According to PET-MAD-S 1.6 (machine-learned potential), fluorite-type cobalt disilicide has a unit cell volume (12 atoms) of 149.7 Å³.
According to DFT (r2SCAN), Hf1 Pb1 Rh1 (Pnma, no. 62) has a unit cell volume of 242.5 Å³ and a number of atoms in the cell of 12.
At the N12 level, cubic gallium arsenide shows a unit cell volume of 180.2 Å³, a number of atoms in the cell of 8 and a volume per atom of 22.53 Å³.
According to OFR2, alpha-ZrCr2 has a unit cell volume of 350.9 Å³ and a number of atoms in the cell of 24.
According to DFT-PBEsol, O3 Rb1 Ru1 (P21/c, no. 14) (remark: not the ground state) has a unit cell volume (Z = 4) of 418.4 Å³.
At the DFT (r2SCAN) level, Mg1 Ni1 P1 (P4/nmm, no. 129) shows a unit cell volume of 83.61 Å³ and a number of formula units Z of 2.
At the DFT (LDA) level, Ge1 O2 Sn1 (P4mm, no. 99) shows a unit cell volume of 60.36 Å³ and a number of formula units Z of 1.
At the DFT-PBEsol level, alpha-tin shows a unit cell volume (8 atoms) of 279.3 Å³.
According to DFT (r2SCAN), In1 Ni5 Se1 (P4/mmm, no. 123) has a unit cell volume (7 atoms) of 90.72 Å³.
At the DFT-PBEsol level, Mo2 Zr5 (I4/mmm, no. 139) shows a unit cell volume (Z = 2) of 277.0 Å³.
According to PET-OMat-S (machine-learned potential), rock-salt yttrium monosulfide (Fm-3m, no. 225) has a unit cell volume of 168.8 Å³ and a number of formula units Z of 4.
At the r2SCAN+D3(BJ) level, WVMo2S8 (P-6m2) shows a unit cell volume of 213.5 Å³ and a number of formula units Z of 1.
At the DFT-PBE level, C1 Ge1 Sn1 Ta1 (P3m1, no. 156) shows a unit cell volume of 74.62 Å³ and a number of formula units Z of 1.
At the rev-vdW-DF2 level, AuAlS2 (Pccm) shows a unit cell volume (Z = 2) of 178.2 Å³ and a volume per atom of 22.28 Å³.
At the DFT (r2SCAN) level, Ga3 Ti5 (P63/mcm, no. 193) shows a unit cell volume of 263.2 Å³ and a number of atoms in the cell of 16.
According to hybrid DFT (HSE06), Cs2NaIrCl6 (Fm-3m) has a unit cell volume (Z = 4) of 1123 Å³ and a volume per atom of 28.07 Å³.
At the DFT-PBEsol level, Fe1 Mn1 O3 (R3, no. 146) shows a unit cell volume (hexagonal axes) of 284.1 Å³ and a number of atoms in the cell of 30.
According to DFT (r2SCAN), SrCrF4 (I4/mcm) has a unit cell volume (24 atoms) of 351.6 Å³ and a volume per atom of 14.65 Å³.
According to DFT-PBEsol, In2GaAlS6 (Cm) has a unit cell volume of 416.5 Å³ and a number of formula units Z of 2.
According to r2SCAN+U+rVV10, KHg2MnCl8 (P-1) has a unit cell volume (Z = 1) of 305.2 Å³ and a volume per atom of 25.43 Å³.
According to r2SCAN+rVV10, HfSbSiSe6 (P-1) has a unit cell volume (36 atoms) of 959.8 Å³ and a volume per atom of 26.66 Å³.
At the BEEF-vdW level, FrAu3S2 (C2/m) shows a unit cell volume (12 atoms) of 417.2 Å³.
At the PET-OMat-S (machine-learned potential) level, Bi1 La2 Te1 (Cmme, no. 67) shows a unit cell volume of 1136 Å³ and a number of atoms in the cell of 32.
According to r2SCAN+rVV10, Al1 W3 (Immm, no. 71) has a unit cell volume of 124.1 Å³ and a number of atoms in the cell of 8.